Simulation summary

Cd<sub>9</sub>Ga<sub>3</sub>V<sub>2</sub> (P-3m1) by GGA-PBE → conventional cell volume 292.0 Å³, number of atoms in the cell 14
Al<sub>2</sub>AsB<sub>2</sub>N<sub>3</sub> (Amm2) by GGA-PBEsol → conventional cell volume (16 atoms) 195.3 Å³, volume per atom 12.21 Å³
perovskite CaO<sub>3</sub>Ti (Pnma) by r²SCAN+SOC → conventional cell volume 222.8 Å³, number of formula units Z 4
Cl<sub>18</sub>Ge<sub>2</sub>Pb<sub>3</sub>Si (R32) by MACE-MPA-0+D3(BJ) (machine-learned potential) → conventional cell volume (hexagonal axes, 72 atoms) 2262 Å³
C<sub>9</sub>H<sub>10</sub>N<sub>4</sub>O<sub>4</sub> (P-1) by r²SCAN+rVV10 → conventional cell volume 496.8 Å³, number of formula units Z 2
AlGa5N6 (P31m) by GFN1-xTB (tight binding) → conventional cell volume 154.2 Å³, number of formula units Z 1
CaIrSn (P4/nmm) by r2SCAN meta-GGA → conventional cell volume 138.8 Å³, number of atoms in the cell 6
t-O<sub>2</sub>Zr by GGA-PBEsol → conventional cell volume 66.59 Å³, number of atoms in the cell 6